Computed values

[revPBE+D3] rocksalt silver(I) bromide [Fm-3m, #225]: conventional cell volume (8 atoms) = 186.4 Å³
[DFT-r2SCAN] NbNiAuZn [P4mm, #99]: unit cell volume (4 atoms) = 58.52 Å³
[MACE-MPA-0+D3(BJ) (machine-learned potential)] thortveitite-type cadmium pyroarsenate: unit cell volume = 312.0 Å³, number of formula units Z = 2
[r²SCAN+rVV10] GdRh [Pm-3m]: cell volume V (Z = 1) = 40.34 Å³
[DFT (LDA)] MgBeGe2P4 [I-4, #82]: conventional cell volume (16 atoms) = 306.5 Å³
[r²SCAN+rVV10] lutetium oxyselenide [P-3m1, #164]: cell volume V (Z = 1) = 80.15 Å³
[HSEsol] HgAsAlSeTe3 [P1]: cell volume = 214.4 Å³, number of formula units Z = 1, volume per atom = 30.63 Å³
[MACE-MPA-0 (machine-learned potential)] Ge13Si3 [P3m1]: volume of the unit cell = 365.9 Å³, number of atoms in the cell = 16
[DFT-PBE] lithium gallium oxide [P4/mmm, #123]: unit cell volume = 34.60 Å³, number of formula units Z = 1
[DFT-HSE06] yttrium disulfide [P-1, #2]: volume of the conventional unit cell (Z = 2) = 137.0 Å³
[DFT-r2SCAN] La3Pt2Sn7 [Cmmm]: unit cell volume = 626.6 Å³, number of formula units Z = 2
[r²SCAN+rVV10] RbCu4SeS2 [Cmcm, #63]: unit cell volume (Z = 4) = 636.5 Å³
[DFT-r2SCAN] MgAlGeN3 [R3m, #160]: cell volume V (hexagonal axes) = 204.8 Å³, number of atoms in the cell = 18
[DFT-r2SCAN] Sc4RuRh [P4/mmm, #123]: cell volume V (Z = 1) = 119.5 Å³
[DFT (LDA)] Pb3Zn3Se5Te [P3m1, #156]: unit cell volume = 350.2 Å³, number of atoms in the cell = 12
[DFT-r2SCAN] Ba6ZnGa3 [P2_1/m, #11]: volume of the conventional unit cell = 736.6 Å³, number of atoms in the cell = 20